At the DFT (r2SCAN) level, tetragonal LaMg₂In₂ [I4/mmm, no. 139] shows a modulus of rigidity of 34.8 GPa, a Young's modulus of 85.1 GPa, a ν of 0.22, a density of 5.20 g/cc, a bulk modulus of 51.4 GPa and a Ranganathan–Ostoja-Starzewski anisotropy index of 0.17.

According to DFT (r2SCAN), cubic Rb₂KIrH₆ [Fm3̄m, no. 225] has a modulus of rigidity of 17.1 GPa, a Young's modulus of 42.5 GPa, a ν of 0.24, a density of 4.34 g/cc, a bulk modulus of 27.4 GPa and a Ranganathan–Ostoja-Starzewski anisotropy index of 0.00.

According to DFT (r2SCAN), cubic Y₆Pd₁₆Al₇ [Fm3̄m, no. 225] has a modulus of rigidity of 49.3 GPa, a Young's modulus of 130 GPa, a ν of 0.32, a density of 8.01 g/cc, a bulk modulus of 122 GPa and a Ranganathan–Ostoja-Starzewski anisotropy index of 0.06.

According to DFT (r2SCAN), monoclinic Cu₆Zn₃Al [P2₁/m, no. 11] has a modulus of rigidity of 43 GPa and a Young's modulus of 116 GPa.

According to r²SCAN+rVV10, triclinic C₁₄H₆Cl₂CuN₂O₈ [P1̄, no. 2] has a modulus of rigidity of 5.2 GPa, a Young's modulus of 13.9 GPa, a ν of 0.35, a density of 1.95 g/cc, a bulk modulus of 14.1 GPa and a Ranganathan–Ostoja-Starzewski anisotropy index of 5.8.

According to r²SCAN+U+rVV10, CrSi4O11 [P21] has a modulus of rigidity of 17.8 GPa and a Young's modulus of 45.7 GPa.

At the r²SCAN+rVV10 level, trigonal La₃GeS₂ [P3̄m1, no. 164] shows a modulus of rigidity of 40.7 GPa, a Young's modulus of 103 GPa, a ν of 0.26, a density of 5.62 g/cc, a bulk modulus of 71.5 GPa and a Ranganathan–Ostoja-Starzewski anisotropy index of 1.3.

According to r²SCAN+rVV10, L12 Zr₃In has a modulus of rigidity of 57 GPa and a Young's modulus of 144 GPa.